crystal; space group; system; functional; remark; result
PtSiS; #29; temperature: 300; r2SCAN+rVV10; -; lattice thermal conductivity along c at 300 K by the Boltzmann equation in r2SCAN 42.88 W/(m K)
Na3AlAs2; Ibam; electrons; HSE06 + SOC; -; "highest power factor over relaxation time (300 K) 5.1 ×10¹⁰ W/(m K² s); highest power factor over relaxation time (600 K) 18 ×10¹⁰ W/(m K² s); highest power factor over relaxation time (900 K) 35 ×10¹⁰ W/(m K² s)"
PHF₄; #63; -; r2SCAN+rVV10; -; "density 2.41 g/cm³; energy above competing phases 36 meV/atom; cohesive energy 3.84 eV/atom"
NaPuWO₄(SO₄); #82; -; r2SCAN; -; "electron density of states mass 3.4 m_e; effective density of conduction states at 300 K 1.5e+20 per cm³; distance to the next conduction band of its spin 0.10 eV; distance to the conduction bottom of the other spin 1.12 eV; hole mass 42 m_e; hole density of states mass 19 m_e"
CoPdGe₄; #166; -; r2SCAN; -; "unscreened plasma energy of free electrons 4.69 eV; least unscreened plasma energy over polarisations 3.85 eV; lowest plasmon 18.07 eV; plasmonic quality −ε1/ε2 at 633 nm 0.10; sunlight absorbed by an opaque piece 41 %; daylight through a 10 nm film 26 %"
Sr3BiP; P21/c; -; r2SCAN + SOC; -; "valence spin splitting 0.00 meV; valence spin splitting coefficient α 0.00 eV Å; conduction spin splitting 0.00 meV; conduction spin splitting coefficient α 0.00 eV Å"
C₂₀H₁₀CoN₁₂; #2; -; r2SCAN+rVV10; -; largest spin moment within a sphere 2.57 μB
LiY3Si2O8F2; C2/c; holes; HSE06 + SOC; The holes are so heavy that they may hop rather than move in bands, which the calculation assumes; "Seebeck coefficient at 600 K (doping 1e+18 per cm³) 775 μV/K; Seebeck coefficient at 600 K (doping 1e+19 per cm³) 577 μV/K; Seebeck coefficient at 600 K (doping 1e+20 per cm³) 379 μV/K; Seebeck coefficient at 600 K (doping 1e+21 per cm³) 181 μV/K"
RbAuUTe3; Cmcm; -; r2SCAN+rVV10; -; sizes of spin moments (with spin-orbit coupling, U) 2.09 μB
KEuS₂; #166; -; r2SCAN+rVV10; -; "electrons per atom (filled shells, K 3p) 6.0; band centre from the Fermi level (filled shells, K 3p) -12.92 eV; electrons per atom (filled shells, Eu 5d) 1.8; electrons per atom (filled shells, Eu 4f) 6.4; band centre from the Fermi level (filled shells, Eu 4f) -0.97 eV; electrons per atom (filled shells, S 3p) 4.8"
GaAlTe₃; #9; native aluminum interstitial (Alᵢ), in the growth that favours it most; r2SCAN+rVV10 with HSE06 band edges; further charges may be stable; "formation energy with Fermi level at valence band top (charge +3) 0.34 eV; formation energy with Fermi level at valence band top (charge 0) 3.20 eV; formation energy with Fermi level at valence band top (charge -1) 4.11 eV"
Li2W5S12; P2; -; HSE06; -; "computed least direct gap 2.02 eV; computed band gap with spin-orbit coupling 1.74 eV"
Cs4CaNi3F12; R-3m; -; HSE06; -; computed band gap 6.34 eV
MnAu₃; #139; (100) surface plane, 4.0 Å film; LDA; -; "density of states within about 0.2 eV of the Fermi level 0.459 states/eV per atom; spin polarisation near the Fermi level -30.06 %; largest spin moment on one atom 4.269 μB"
TaCrIr₂; #123; -; r2SCAN; -; "quadrupole coupling size (Cr) 3.85 MHz; highest NQR line (Cr) 1.93 MHz"
Mo₂SSeTe₂; #160; +2.4% biaxial strain in the (0001) plane; rev-vdW-DF2; doubtful: the gap is so narrow that the bands may be crossed or inverted; computed band gap 0.10 eV
MgB₂C₂; #58; (011) surface plane, outermost layer C, subsurface B, from the bulk band edges; r2SCAN; -; surface electron affinity 2.07 eV
Pt₅Al; #189; -; PET-OMat-S (machine-learned potential); without LO-TO splitting; highest zone-center phonon 193 cm-1
Cs₂OsBr₂F₄; #69; -; r2SCAN+rVV10; -; "mean Bader charge (Cs) 0.90 e; mean Bader charge (Os) 1.94 e; mean Bader charge (Br) -0.47 e; mean Bader charge (F) -0.70 e"
BaRh2P2; I4/mmm; -; r2SCAN; -; "mean Bader basin volume (Ba) 25.7 Å³; mean Bader basin volume (Rh) 16.9 Å³; mean Bader basin volume (P) 19.8 Å³"
Li₂CuSb; #216; -; r2SCAN; signs depend on the cell's orientation; electrons' part of the Pockels coefficient (r41) -2.60 pm/V
Ba₃Mn₂NbO₉; #12; -; r2SCAN+U; -; "electrons per atom (filled shells, O 2p) 5.1; band centre from the valence band top (filled shells, O 2p) -2.69 eV"
γ′-Ni₃Al; #221; (111) surface plane, outermost layer Ni₃Al, subsurface Ni₃Al; r2SCAN; -; tensile surface stress averaged over directions 2.0 N/m
VCr₂C; #63; -; r2SCAN; -; volume 9.9 Å³/atom